When NSn (Fm-3m) is calculated with LDA, the unit cell volume (Z = 4) is 110.8 Å³.

When FeMo6Nb8Ni (Fmmm) is calculated with PET-MAD-S 1.6 (machine-learned potential), the unit cell volume is 1035 Å³ and the number of formula units Z is 4.